[vdW-DF] Hg₂Zn₂SeTe₃ in P4̄m2: volume = 33.6 Å³ per atom
[r²SCAN+rVV10] a-In₀.₆₁Si₀.₂₈Sn₀.₁₁O₁.₆₉₅ (remark: a learned potential made the glass): harmonic heat capacity (100 K) = 0.179 J/(g K), harmonic heat capacity (150 K) = 0.261 J/(g K), harmonic heat capacity (200 K) = 0.326 J/(g K), harmonic heat capacity (250 K) = 0.375 J/(g K), harmonic heat capacity (300 K) = 0.413 J/(g K), harmonic heat capacity (400 K) = 0.464 J/(g K)
[r2SCAN meta-GGA] Rh in Fm-3m, dilute V solute (remark: it replaces Rh): heat of solution from its element = -1.70 eV, heat of solution at saturation = 0.05 eV, change of volume = -1.0 Å³ per solute atom
[r2SCAN meta-GGA] FePt₃ in Pmmn: states at the Fermi level = 0.65 per eV per atom
[r²SCAN with HSE06 band edges] Tb₃WO₆(BO₃) in P6₃, point defect F_O, 6c (0.2, 0.73, 0.67) (remark: further charges may be stable; 4f levels left out): transition level above valence band (+1/0) = 3.59 eV, transition level below conduction band (+1/0) = 1.27 eV
[r2SCAN meta-GGA] FrCuF₃ in P4/mbm: nearest neighbours (Cu–F) = 1.84 Å, nearest neighbours (Fr–F) = 3.11 Å
[PET-OMat-S (machine-learned potential)] LaAuSn in P63mc, +2% biaxial strain in the (0001) plane: energy relative to the unstrained cell = 8.663 meV/atom, mean in-plane stress, positive in tension = 2.609 GPa
[r²SCAN+U] Li₅MnOF₅ in P6̄m2: volume = 10.3 Å³ per atom